Calculated properties

* tetragonal RhThTe (space group #129): r2SCAN+rVV10 unit cell volume 153.1 Å³, number of atoms in the cell 6, volume per atom 25.52 Å³